Simulation summary

At the PBE level, Ta [Im-3m] shows a unit cell volume (2 atoms) of 36.58 Å³ and a volume per atom of 18.29 Å³.
At the MS-B86bl level, AlInHfY [No. 99] shows a unit cell volume of 88.33 Å³ and a number of formula units Z of 1.
According to PET-OMAD-S (machine-learned potential), NbTa2AsN2 [No. 38] has a unit cell volume (12 atoms) of 153.4 Å³.
At the HSE12s level, In2Au3Sc2 [No. 166] shows a unit cell volume (hexagonal axes) of 449.4 Å³ and a number of formula units Z of 3.
At the PET-OMat-S (machine-learned potential) level, CsKSiH6 [F-43m] shows a volume of the conventional unit cell (Z = 4) of 573.9 Å³.
According to SevenNet-0 (machine-learned potential), In3SeS [P2/m] has a volume of the conventional unit cell of 272.6 Å³, a number of formula units Z of 2 and a volume per atom of 27.26 Å³.
According to r2SCAN, CaPtGa2O5 [Pccn] has a unit cell volume of 433.8 Å³ and a number of formula units Z of 4.
According to HISS, Al3ZnHf2 [No. 166] has a conventional cell volume (hexagonal axes, 18 atoms) of 303.5 Å³.
According to r2SCAN, Cu2FeHf [No. 115] has a unit cell volume of 661.9 Å³ and a number of atoms in the cell of 48.
According to r2SCAN, ScPt2Si [Pnma] has a unit cell volume (Z = 4) of 256.3 Å³.
At the HSE06+D3 level, CdOHBr [No. 186] shows a volume of the conventional unit cell (8 atoms) of 126.4 Å³.
At the PBEsol level, SnGeSi2O8 [Immm] shows a cell volume (24 atoms) of 223.4 Å³.